compound & symmetry & case & functional & remark & result \\
\hline
BaNiS$_{3}$Sc & P-1, No. 2 & - & r²SCAN & - & ratio of bulk modulus to shear modulus 1.68; P-wave velocity V$_{P}$ 5.12 km s⁻¹; transverse speed of sound 2.95 km s⁻¹; average acoustic velocity 3.28 km s⁻¹; Debye temperature 347 K; minimum lattice thermal conductivity 0.78 W m-1 K-1 \\
Au$_{5}$NbPd$_{3}$ & Imm2, No. 44 & - & MACE-MPA-0 (machine-learned potential) & - & cell volume per atom 17 Å^3/atom \\
P$_{2}$S$_{6}$Si & R3, No. 146 & - & r2SCAN+rVV10 and r2SCAN & signs depend on the cell's orientation & piezoelectric matrix element d$_{11}$ (strain-charge form) 0.0 pC/N; piezoelectric matrix element d$_{14}$ (strain-charge form) 0.6 pC/N; piezoelectric matrix element d$_{15}$ (strain-charge form) 4.6 pC/N; piezoelectric matrix element d$_{22}$ (strain-charge form) -2.9 pC/N; piezoelectric matrix element d$_{31}$ (strain-charge form) -0.1 pC/N; piezoelectric matrix element d$_{33}$ (strain-charge form) 1.0 pC/N \\
DyInPt$_{2}$ & P6$_{3}$/mmc, No. 194 & - & r²SCAN & - & 5p-projected electron count per In site in the occupied bands 2.1; DOS-weighted average of E − E$_{F}$ over occupied In 5p states -3.55 eV \\
AuCa$_{2}$Zn$_{5}$ & Cmcm, No. 63 & - & r²SCAN & - & magnetization M 0.0 μB/atom \\
Ca$_{2}$NiZn & P2$_{1}$/m, No. 11 & - & r²SCAN & - & DOS at E$_{F}$ 0.57 per eV per atom \\
CF$_{2}$Gd$_{2}$ & P-3m1, No. 164 & - & r²SCAN & - & Néel temperature 16 K; T$_{MFA}$ 33 K; Weiss constant θ -2.6 K; total magnon bandwidth W$_{mag}$ 3.9 meV; max. magnon speed 0.73 km s⁻¹; minimum magnon velocity v$_{min}$ 0.23 km s⁻¹ \\
AsAuSr & P6$_{3}$/mmc, No. 194 & neutral $\mathrm{Cu_{i}}$ defect, 24 atoms per supercell, pure elements as reference & LDA & doubtful: it includes the strain energy of another functional's geometry & E$_{form}$ 1.7 eV \\
Bi$_{7}$O$_{18}$Ta$_{3}$ & P1, No. 1 & $\mathrm{H_{i}}$ defect & HSE06 & - & (1−/1+) charge transition level above the VBM 2.85 eV; (1−/1+) charge transition level below the CBM 0.81 eV \\
ordered Sn$_{0.6}$Ge$_{0.4}$ & Cm, No. 8 & - & r²SCAN & - & length of lattice vector a 14.58 Å; unit cell dimension b 4.392 Å; unit-cell edge length c 10.75 Å \\
Ag$_{2}$AlPd$_{2}$Sr & Cmmm, No. 65 & - & r²SCAN & - & CIE L* 83; CIELAB a* 4; b* 7; chroma in the CIE L*a*b* colour space 8 \\
H$_{7}$Sr$_{3}$Tc & P6$_{3}$/mmc, No. 194 & - & r2SCAN shifted to the HSE06 gap & - & calculated absorption threshold measured from the band-gap energy 0.42 eV; E$_{onset}$ (direct absorption, α = 10/μm) 3.82 eV; direct optical absorption coefficient α at λ = 589 nm 0.00 per μm; limiting efficiency of a 0.5-micrometre-thick solar cell based on the direct absorption spectrum 12.8 % \\